Computed values

At the DFT (r2SCAN) level, hexagonal C2GeZnZr4 (space group P-6m2) shows a free-carrier plasma energy without interband screening of 3.45 eV, a smallest eigenvalue of the unscreened plasma frequency tensor of 1.31 eV, a lowest plasmon energy of 17.07 eV, a negative of the ratio of the real to the imaginary part of the permittivity at 633 nm of 0.00, a solar energy absorption of an opaque layer of 46 % and a luminous transmittance of a 10 nm thick film of 31 %.
According to DFT (r2SCAN), tetragonal CaGe4LaNi4 (space group P4/mmm) has a free-carrier plasma energy without interband screening of 4.54 eV, a smallest eigenvalue of the unscreened plasma frequency tensor of 4.48 eV, a lowest plasmon energy of 15.17 eV, a solar energy absorption of an opaque layer of 44 %, a luminous transmittance of a 10 nm thick film of 38 % and a spectral width of the hyperbolic regime of 0.00 eV.
According to DFT (r2SCAN), orthorhombic In3Sr2 (space group Fdd2) has a free-carrier plasma energy without interband screening of 2.75 eV, a smallest eigenvalue of the unscreened plasma frequency tensor of 2.33 eV, a lowest plasmon energy of 10.62 eV, a negative of the ratio of the real to the imaginary part of the permittivity at 633 nm of 0.48, a solar energy absorption of an opaque layer of 39 % and a luminous transmittance of a 10 nm thick film of 30 %.
According to DFT (r2SCAN), YNiCuGa2 (space group I-4m2) has a free-carrier plasma energy without interband screening of 5.88 eV, a smallest eigenvalue of the unscreened plasma frequency tensor of 5.80 eV, a lowest plasmon energy of 14.29 eV, a negative of the ratio of the real to the imaginary part of the permittivity at 633 nm of 0.55, a solar energy absorption of an opaque layer of 35 % and a luminous transmittance of a 10 nm thick film of 41 %.
According to DFT (r2SCAN), monoclinic Ag8Ga2Mg (space group C2/m) has a free-carrier plasma energy without interband screening of 6.91 eV, a smallest eigenvalue of the unscreened plasma frequency tensor of 6.52 eV, a lowest plasmon energy of 8.62 eV, a negative of the ratio of the real to the imaginary part of the permittivity at 633 nm of 1.3, a solar energy absorption of an opaque layer of 20 % and a luminous transmittance of a 10 nm thick film of 28 %.
At the DFT (r2SCAN) level, monoclinic C2NbZr2 (space group C2/m) shows a free-carrier plasma energy without interband screening of 3.31 eV, a smallest eigenvalue of the unscreened plasma frequency tensor of 2.96 eV, a lowest plasmon energy of 19.79 eV, a solar energy absorption of an opaque layer of 49 %, a luminous transmittance of a 10 nm thick film of 33 % and a spectral width of the hyperbolic regime of 0.00 eV.
According to DFT (r2SCAN), orthorhombic AlCuTa (space group Amm2) has a free-carrier plasma energy without interband screening of 2.49 eV, a smallest eigenvalue of the unscreened plasma frequency tensor of 2.03 eV, a lowest plasmon energy of 18.62 eV, a negative of the ratio of the real to the imaginary part of the permittivity at 633 nm of 0.16, a solar energy absorption of an opaque layer of 41 % and a luminous transmittance of a 10 nm thick film of 24 %.
According to DFT (r2SCAN), monoclinic In2Pd8Sc (space group C2/m) has a free-carrier plasma energy without interband screening of 3.99 eV, a smallest eigenvalue of the unscreened plasma frequency tensor of 3.73 eV, a negative of the ratio of the real to the imaginary part of the permittivity at 633 nm of 0.22, a solar energy absorption of an opaque layer of 38 %, a luminous transmittance of a 10 nm thick film of 25 % and a spectral width of the hyperbolic regime of 0.00 eV.
According to DFT (r2SCAN), orthorhombic Ag2AsS3 (space group Imm2) has a free-carrier plasma energy without interband screening of 2.59 eV, a smallest eigenvalue of the unscreened plasma frequency tensor of 0.34 eV, a lowest plasmon energy of 16.25 eV, a solar energy absorption of an opaque layer of 70 %, a luminous transmittance of a 10 nm thick film of 74 % and a spectral width of the hyperbolic regime of 1.03 eV.
According to DFT (r2SCAN), orthorhombic Nb3Zr (space group Immm) has a free-carrier plasma energy without interband screening of 6.59 eV, a smallest eigenvalue of the unscreened plasma frequency tensor of 6.19 eV, a lowest plasmon energy of 10.20 eV, a negative of the ratio of the real to the imaginary part of the permittivity at 633 nm of 0.46, a solar energy absorption of an opaque layer of 31 % and a luminous transmittance of a 10 nm thick film of 27 %.
According to DFT (r2SCAN), Mg2AuZn6 (space group C2/m) has a free-carrier plasma energy without interband screening of 6.23 eV, a smallest eigenvalue of the unscreened plasma frequency tensor of 5.77 eV, a lowest plasmon energy of 11.55 eV, a negative of the ratio of the real to the imaginary part of the permittivity at 633 nm of 0.50, a solar energy absorption of an opaque layer of 27 % and a luminous transmittance of a 10 nm thick film of 15 %.
At the DFT (r2SCAN) level, rhombohedral CaNi2Si (space group R-3m) shows a free-carrier plasma energy without interband screening of 5.81 eV, a smallest eigenvalue of the unscreened plasma frequency tensor of 2.28 eV, a lowest plasmon energy of 14.06 eV, a negative of the ratio of the real to the imaginary part of the permittivity at 633 nm of 0.16, a solar energy absorption of an opaque layer of 41 % and a luminous transmittance of a 10 nm thick film of 41 %.